manganese selenite [#62] by r²SCANh -> E_form -1.38 eV atom⁻¹ [measured: MnSeO3 (amorphous): formation enthalpy = -1.439 eV/atom (298 K, solution calorimetry)]
TaRuRhAl [#216] by r2SCAN -> mean atomic volume 14.7 Å³/atom
Sc4InAl [#187] by r²SCAN+SOC -> E_form -0.44 eV atom⁻¹
Sc6Mg5Bi [#65] by r2SCAN -> elastic tensor component C44 54.0 GPa, elastic tensor component C55 55.3 GPa, elastic tensor component C66 4.8 GPa
wolframite-type indium vanadate [#13] by DD-RSH-CAM with spin-orbit coupling -> calculated band gap E_g 3.87 eV
Cu3AuF8 [#2] by r2SCAN -> separation of the two highest valence bands in the VBM spin channel 0.51 eV
Ti2Sn3O10 [Cmm2] by r2SCAN -> total magnetic moment per atom 0.00 Bohr magnetons per atom
RbLaHg2Br8 [P-1] by r²SCAN+rVV10 -> magnitude of the La quadrupole coupling constant 31.0 MHz, La NQR frequency ν_NQR (highest line) 6.51 MHz
TaAl [#187] by r2SCAN (remark: without LO-TO splitting) -> ω_max(Γ) 336 cm-1
CaAu11Al [#12] by r2SCAN -> ρλ along the worst axis 21.8 ×10⁻¹⁶ Ω m²
SrN6 [#70], at p = 5 GPa by r2SCAN -> mean atomic volume 13.5 Å³/atom
Nb2Cr4C3 [C2/m] by r2SCAN -> max. atomic moment 3.43 μB, magnetization 0.00 T, spin polarization ratio at the Fermi energy (absolute value) 0.00 %, min(E_non-FM) − E_FM -381 meV per magnetic atom